First-principles data

C14H14F3NO3 in P-1 by r²SCAN+rVV10 → field gradient Vzz (N) 2.82 ×10²¹ V/m², field gradient's asymmetry (N) 0.45, quadrupole coupling size (N) 1.39 MHz, highest NQR line (N) 1.20 MHz